Computed values

| formula | space group | method | remark | ΔEf [eV atom⁻¹] |
|---|---|---|---|---|
| tetragonal V2Ni4Al3Ga3 | I4/mmm, #139 | MACE-MPA-0 (machine-learned potential) | - | -0.4 |
| rhombohedral Co2Ni3 | R-3m, #166 | DFT-r2SCAN | - | 0.0 |
| Nb35ReN18 | Cm | DFT-r2SCAN | - | -1.0 |
| monoclinic Sr2Ca2Sn3GeN4 | Pm, #6 | DFT-r2SCAN | doubtful: it includes the strain energy of another functional's geometry | -0.6 |